Simulation summary

1. Mg5CdS6 [C2/m], wavelength: 193: HSE06 with independent particles absorption coefficient α at λ = 193 nm from the HSE06 band structure 95.12 per μm, HSE06 high-frequency dielectric constant in the independent-particle approximation 5.21, constringence from HSE06 hybrid-functional bands 22.8